First-principles data

spinel ZnGa2O4 (Fd-3m) | MS0 | computed widest gap near the Fermi level: 2.994 eV | computed gap between filled and empty levels: 2.994 eV
monoclinic zirconium molybdate (C2/c), scandium on the zirconium site (Sc_Zr), 1 in 4 | DFT-PBEsol | computed widest gap near the Fermi level: 2.962 eV | computed gap between filled and empty levels: 0.000 eV
monoclinic Br2CsIn (C2/c) | GW (G₀W₀@r2SCAN) | computed widest gap near the Fermi level: 3.998 eV | computed gap between filled and empty levels: 3.998 eV
triclinic GeH2K3NO3 (P-1), indium on the germanium site (In_Ge), 1 in 4 | DFT-r2SCAN | computed widest gap near the Fermi level: 2.983 eV | computed gap between filled and empty levels: 0.506 eV
monoclinic B2Ba2O6Sr (C2/m), neutral lithium at an interstitial site (Li_i), 33-atom cell | DFT-HSE06 | computed widest gap near the Fermi level: 4.067 eV | computed gap between filled and empty levels: 0.649 eV | net spin moment of the cell: 1 μB | largest spin moment on one atom: 0.062 μB
trigonal PtS2Se4Sn2 (P3m1) | HLE17 | computed widest gap near the Fermi level: 0.382 eV | computed gap between filled and empty levels: 0.382 eV
monoclinic Cd4HgS4Te (Cm), phosphorus on the sulfur site (P_S) (site 3 of 4), 1 in 12 | DFT-HSE06 | computed widest gap near the Fermi level: 0.769 eV | computed gap between filled and empty levels: 0.000 eV
GeS2O8 (C2/m), F substituting for O (site 2 of 3), 1 in 24 | HSE06+D3(BJ) (remark: doubtful: it relaxed to a cell whose proportions differ from the given one's by over 8%) | computed widest gap near the Fermi level: 2.259 eV | computed gap between filled and empty levels: 1.763 eV | net spin moment of the cell: 1 μB | largest spin moment on one atom: 0.282 μB
triclinic GaIn4P2Sb3 (P1), neutral indium vacancy defect (Vac_In) (site 2 of 4), 30-atom cell | r2SCAN+D3(BJ) | computed widest gap near the Fermi level: 0.389 eV | computed gap between filled and empty levels: 0.000 eV
orthorhombic Ca2Na3O6Ta (Fddd), chlorine on the oxygen site (Cl_O) (site 1 of 2), 1 in 12 | DFT-PBEsol (remark: doubtful: the moment doesn't fit the electron count, so bands are partly filled on this k-mesh) | computed widest gap near the Fermi level: 3.947 eV | computed gap between filled and empty levels: 0.000 eV
monoclinic AlGa4InP6 (C2), boron on the gallium site (B_Ga) (site 1 of 4), 1 in 12 | DFT-HSE06 | computed widest gap near the Fermi level: 2.183 eV | computed gap between filled and empty levels: 2.183 eV
In3Ga4AlSb8 (Cm), neutral Al-on-In antisite (site 2 of 3), 48-atom cell | DFT-HSE06 | computed widest gap near the Fermi level: 0.339 eV | computed gap between filled and empty levels: 0.339 eV
trigonal AgCl6KRu (P312), neutral interstitial potassium (K_i), 27-atom cell | CAM-B3LYP (remark: doubtful: the cells may be in different spin or electronic states, so their differences needn't come from the stated change) | computed widest gap near the Fermi level: 1.672 eV
trigonal MgS3Zn2 (P31m), selenium on the sulfur site (Se_S) (next to 4 Zn), 1 in 18 | GLLB-SC | computed widest gap near the Fermi level: 4.018 eV | computed gap between filled and empty levels: 4.018 eV
AgAlO2 (P63/mmc), Li substituting for Al, 1 in 8 | DFT-HSE06 | computed widest gap near the Fermi level: 2.208 eV | computed gap between filled and empty levels: 0.052 eV | net spin moment of the cell: 2 μB | largest spin moment on one atom: 0.184 μB; vs measured: undoped AgAlO2 (β, cristobalite type): band gap 2.95 eV
triclinic Cs2Li2O4Ti (P-1), neutral oxygen vacancy defect (Vac_O) (site 2 of 4), 36-atom cell | DD-r2SCANH | computed widest gap near the Fermi level: 3.975 eV | computed gap between filled and empty levels: 3.183 eV
Cd6HgTe7 (P1), neutral Cd vacancy (site 1 of 6), 28-atom cell | r2SCAN+D4 | computed widest gap near the Fermi level: 1.038 eV | computed gap between filled and empty levels: 0.000 eV
triclinic Li4MoO5 (P-1) | DFT-PBEsol | computed widest gap near the Fermi level: 2.799 eV | computed gap between filled and empty levels: 2.799 eV
monoclinic BaCuScTe3 (P21/m) | mBEEF | computed widest gap near the Fermi level: 0.496 eV | computed gap between filled and empty levels: 0.496 eV
triclinic C4HgMnN4Se4 (P1) | LC-ωPBE | computed widest gap near the Fermi level: 8.047 eV | computed gap between filled and empty levels: 8.047 eV | largest spin moment on one atom: 4.209 μB
orthorhombic Ba3O7Sr4 (Immm), selenium on the oxygen site (Se_O) (site 4 of 4), 1 in 14 | HSE12s | computed widest gap near the Fermi level: 3.634 eV | computed gap between filled and empty levels: 3.634 eV
MgCd4HgS6 (Cm), neutral S vacancy (site 2 of 6), 36-atom cell | DFT-HSE06 | computed widest gap near the Fermi level: 2.115 eV | computed gap between filled and empty levels: 2.115 eV
tetragonal Al5As6Ga (P-4m2), germanium on the gallium site (Ge_Ga), 1 in 4 | DFT-HSE06 | computed widest gap near the Fermi level: 1.223 eV | computed gap between filled and empty levels: 0.000 eV
orthorhombic CrO8SbSc2 (Cmmm) | DFT-HSE06 | computed widest gap near the Fermi level: 1.585 eV | computed gap between filled and empty levels: 1.585 eV | largest spin moment on one atom: 1.110 μB